the manganese indium oxide MnInO3 (space group P6_3cm, no. 185) (at T = 300 K) was studied in r2SCAN+U, where its phonon frequency at 50% of cumulative κ_lat (grain size 100 nm) equals 83 cm-1 and its phonon frequency at 90% of cumulative κ_lat (grain size 100 nm) equals 231 cm-1.

La13Gd3O24 (space group C2) (at 600 K) was studied in DFT (r2SCAN), where its phonon frequency at 50% of cumulative κ_lat (grain size 100 nm) equals 51 cm-1 and its phonon frequency at 90% of cumulative κ_lat (grain size 100 nm) equals 114 cm-1.

B2NiO6Sn (space group R-3, no. 148) (at T = 600 K) was studied in r2SCAN+U, where its phonon frequency at 50% of cumulative κ_lat (grain size 100 nm) equals 111 cm-1 and its phonon frequency at 90% of cumulative κ_lat (grain size 100 nm) equals 281 cm-1.

Within DFT (r2SCAN), AlBa4O8Sb (space group Cmmm, no. 65) (at T = 300 K) is found to have a phonon frequency at 50% of cumulative κ_lat (grain size 100 nm) of 68 cm-1 and a phonon frequency at 90% of cumulative κ_lat (grain size 100 nm) of 336 cm-1.

CrMo2S2Se4 (space group Pc, no. 7) (at T = 600 K) was studied in r2SCAN+rVV10, where its phonon frequency at 50% of cumulative κ_lat (grain size 100 nm) equals 87 cm-1 and its phonon frequency at 90% of cumulative κ_lat (grain size 100 nm) equals 148 cm-1.

Within r2SCAN+rVV10, K2SnSe3 (space group P-1) (at 300 K) is found to have a phonon frequency at 50% of cumulative κ_lat (grain size 100 nm) of 28 cm-1 and a phonon frequency at 90% of cumulative κ_lat (grain size 100 nm) of 96 cm-1.

Within r2SCAN+rVV10, Ga5P3Te3 (space group Pmm2, no. 25) (at T = 300 K) is found to have a phonon frequency at 50% of cumulative κ_lat (grain size 100 nm) of 63 cm-1 and a phonon frequency at 90% of cumulative κ_lat (grain size 100 nm) of 126 cm-1.

KNaO5Si2 (space group P2_1/c, no. 14) (at T = 600 K) was studied in DFT (r2SCAN), where its phonon frequency at 50% of cumulative κ_lat (grain size 100 nm) equals 109 cm-1 and its phonon frequency at 90% of cumulative κ_lat (grain size 100 nm) equals 687 cm-1.

FSY (space group Pnma, no. 62) (at T = 300 K) was studied in DFT (r2SCAN), where its phonon frequency at 50% of cumulative κ_lat (grain size 100 nm) equals 79 cm-1 and its phonon frequency at 90% of cumulative κ_lat (grain size 100 nm) equals 232 cm-1.

Within r2SCAN+U, the calcium iron oxide CaFe3O5 (space group Cmcm, no. 63) (at T = 300 K) is found to have a phonon frequency at 50% of cumulative κ_lat (grain size 100 nm) of 104 cm-1 and a phonon frequency at 90% of cumulative κ_lat (grain size 100 nm) of 286 cm-1.

Within DFT (r2SCAN), CrBe2 intermetallic (space group P6_3/mmc, no. 194) (at T = 600 K) is found to have a phonon frequency at 50% of cumulative κ_lat (grain size 100 nm) of 169 cm-1 and a phonon frequency at 90% of cumulative κ_lat (grain size 100 nm) of 493 cm-1.

B2CoGeO6 (space group R-3, no. 148) (at T = 600 K) was studied in r2SCAN+U, where its phonon frequency at 50% of cumulative κ_lat (grain size 100 nm) equals 131 cm-1 and its phonon frequency at 90% of cumulative κ_lat (grain size 100 nm) equals 331 cm-1.

Within DFT (r2SCAN), B6Ga4O15 (space group R3, no. 146) (at T = 600 K) is found to have a phonon frequency at 50% of cumulative κ_lat (grain size 100 nm) of 75 cm-1 and a phonon frequency at 90% of cumulative κ_lat (grain size 100 nm) of 169 cm-1.

scheelite-type F4LiYb (at T = 600 K) was studied in DFT (r2SCAN), where its phonon frequency at 50% of cumulative κ_lat (grain size 100 nm) equals 56 cm-1 and its phonon frequency at 90% of cumulative κ_lat (grain size 100 nm) equals 292 cm-1.

LuAgSe2 (space group P212121) (at 300 K) was studied in DFT (r2SCAN), where its phonon frequency at 50% of cumulative κ_lat (grain size 100 nm) equals 28 cm-1 and its phonon frequency at 90% of cumulative κ_lat (grain size 100 nm) equals 89 cm-1.

Within DFT (r2SCAN), B4O8Te (space group C2/c, no. 15) (at T = 600 K) is found to have a phonon frequency at 50% of cumulative κ_lat (grain size 100 nm) of 184 cm-1 and a phonon frequency at 90% of cumulative κ_lat (grain size 100 nm) of 576 cm-1.

Within r2SCAN+rVV10, CsS4SiTm (space group P2_12_12_1, no. 19) (at T = 300 K) is found to have a phonon frequency at 50% of cumulative κ_lat (grain size 100 nm) of 45 cm-1 and a phonon frequency at 90% of cumulative κ_lat (grain size 100 nm) of 151 cm-1.

MnP2S6 (space group C2, no. 5) (at T = 300 K) was studied in r2SCAN+rVV10, where its phonon frequency at 50% of cumulative κ_lat (grain size 100 nm) equals 71 cm-1 and its phonon frequency at 90% of cumulative κ_lat (grain size 100 nm) equals 149 cm-1.

Li8O6Si (space group P6_3cm, no. 185) (at T = 600 K) was studied in DFT (r2SCAN), where its phonon frequency at 50% of cumulative κ_lat (grain size 100 nm) equals 114 cm-1 and its phonon frequency at 90% of cumulative κ_lat (grain size 100 nm) equals 233 cm-1.

Within DFT (r2SCAN), O9P2SnSr2 (space group C2/c, no. 15) (at T = 600 K) is found to have a phonon frequency at 50% of cumulative κ_lat (grain size 100 nm) of 86 cm-1 and a phonon frequency at 90% of cumulative κ_lat (grain size 100 nm) of 616 cm-1.

Within DFT (r2SCAN), MgSeO3·2H2O (space group P21/c) (at 300 K) is found to have a phonon frequency at 50% of cumulative κ_lat (grain size 100 nm) of 65 cm-1 and a phonon frequency at 90% of cumulative κ_lat (grain size 100 nm) of 159 cm-1.

Within r2SCAN+rVV10, La3MnAlSe7 (space group P63) (at 600 K) is found to have a phonon frequency at 50% of cumulative κ_lat (grain size 100 nm) of 31 cm-1 and a phonon frequency at 90% of cumulative κ_lat (grain size 100 nm) of 92 cm-1.

Within DFT (r2SCAN), MgMnMo2N4 (space group P2/c) (at 600 K) is found to have a phonon frequency at 50% of cumulative κ_lat (grain size 100 nm) of 203 cm-1 and a phonon frequency at 90% of cumulative κ_lat (grain size 100 nm) of 325 cm-1.

F3NbO (space group Aem2, no. 39) (at T = 300 K) was studied in r2SCAN+rVV10, where its phonon frequency at 50% of cumulative κ_lat (grain size 100 nm) equals 97 cm-1 and its phonon frequency at 90% of cumulative κ_lat (grain size 100 nm) equals 688 cm-1.

the barium copper nickel fluoride Ba2Cu2NiF12 (space group P-1, no. 2) (at T = 300 K) was studied in r2SCAN+U, where its phonon frequency at 50% of cumulative κ_lat (grain size 100 nm) equals 52 cm-1 and its phonon frequency at 90% of cumulative κ_lat (grain size 100 nm) equals 229 cm-1.

Within DFT (r2SCAN), Mg2MoO7Se (space group P2_1, no. 4) (at T = 300 K) is found to have a phonon frequency at 50% of cumulative κ_lat (grain size 100 nm) of 52 cm-1 and a phonon frequency at 90% of cumulative κ_lat (grain size 100 nm) of 240 cm-1.

Within r2SCAN+U, B2FeO6Sn (space group P-1, no. 2) (at T = 600 K) is found to have a phonon frequency at 50% of cumulative κ_lat (grain size 100 nm) of 106 cm-1 and a phonon frequency at 90% of cumulative κ_lat (grain size 100 nm) of 276 cm-1.

Within DFT (r2SCAN), CaB2C6 (space group Fmm2) (at 300 K) is found to have a phonon frequency at 50% of cumulative κ_lat (grain size 100 nm) of 490 cm-1 and a phonon frequency at 90% of cumulative κ_lat (grain size 100 nm) of 829 cm-1.

Ba3STe2 (space group P-3m1, no. 164) (at T = 300 K) was studied in r2SCAN+rVV10, where its phonon frequency at 50% of cumulative κ_lat (grain size 100 nm) equals 52 cm-1 and its phonon frequency at 90% of cumulative κ_lat (grain size 100 nm) equals 87 cm-1.

Within r2SCAN+rVV10, As4Hg2SiSn (space group I-4, no. 82) (at T = 300 K) is found to have a phonon frequency at 50% of cumulative κ_lat (grain size 100 nm) of 39 cm-1 and a phonon frequency at 90% of cumulative κ_lat (grain size 100 nm) of 95 cm-1.

the zinc ruthenium oxide ZnRuO4 (space group P2/c, no. 13) (at T = 300 K) was studied in DFT (r2SCAN), where its phonon frequency at 50% of cumulative κ_lat (grain size 100 nm) equals 93 cm-1 and its phonon frequency at 90% of cumulative κ_lat (grain size 100 nm) equals 276 cm-1.

Cu2NiMn3O8 (space group R-3m) (at 600 K) was studied in r2SCAN+U, where its phonon frequency at 50% of cumulative κ_lat (grain size 100 nm) equals 82 cm-1 and its phonon frequency at 90% of cumulative κ_lat (grain size 100 nm) equals 247 cm-1.